Calculated properties

BaN4 in P-1 by r2SCAN meta-GGA => energy above hull 21 meV/atom, cohesive energy 4.63 eV/atom, states at Fermi level 0.45 per eV per atom, unenhanced Sommerfeld coefficient 5.30 mJ/(mol K²), density 3.88 g/cm³
α-tantalum metal (Ta) by r2SCAN meta-GGA => energy above hull 9 meV/atom, cohesive energy 7.96 eV/atom, states at Fermi level 1.23 per eV per atom, unenhanced Sommerfeld coefficient 2.89 mJ/(mol K²), density 16.65 g/cm³, formation energy with spin-orbit coupling -0.001 eV/atom; vs experiment: cohesive energy = 186.9 kcal/mol, or 8.105 eV per atom (heat of atomization), Sommerfeld coefficient = 6.15 mJ/(mol K²), density = 16.6 g/cm³ (bulk)
W3Mo in P4/mmm by r2SCAN meta-GGA => energy above hull 3 meV/atom, cohesive energy 7.38 eV/atom, states at Fermi level 0.48 per eV per atom, unenhanced Sommerfeld coefficient 4.48 mJ/(mol K²), density 16.97 g/cm³, formation energy with spin-orbit coupling 0.004 eV/atom
V5MoCr4 in P4/mmm by r2SCAN meta-GGA => energy above hull 43 meV/atom, cohesive energy 4.29 eV/atom, states at Fermi level 0.89 per eV per atom, unenhanced Sommerfeld coefficient 20.9 mJ/(mol K²), density 7.09 g/cm³
CsAu5Ga9 in P63/mmc by r2SCAN meta-GGA => energy above hull 0.0 meV/atom, cohesive energy 3.15 eV/atom, states at Fermi level 0.34 per eV per atom, unenhanced Sommerfeld coefficient 11.9 mJ/(mol K²), density 9.28 g/cm³, formation energy with spin-orbit coupling -0.275 eV/atom
CaPd4CuSn2 in R-3m by r2SCAN meta-GGA => energy above hull 49 meV/atom, cohesive energy 4.15 eV/atom, states at Fermi level 0.42 per eV per atom, unenhanced Sommerfeld coefficient 7.84 mJ/(mol K²), density 8.86 g/cm³, formation energy with spin-orbit coupling -0.534 eV/atom
ScNiRuZn in Pmmm by r2SCAN meta-GGA => energy above hull 36 meV/atom, cohesive energy 4.50 eV/atom, states at Fermi level 0.44 per eV per atom, unenhanced Sommerfeld coefficient 4.12 mJ/(mol K²), density 8.01 g/cm³
Ta11Ga4 in P2/m by r2SCAN meta-GGA => energy above hull 39 meV/atom, cohesive energy 6.80 eV/atom, states at Fermi level 0.57 per eV per atom, unenhanced Sommerfeld coefficient 20.2 mJ/(mol K²), density 14.67 g/cm³, formation energy with spin-orbit coupling -0.215 eV/atom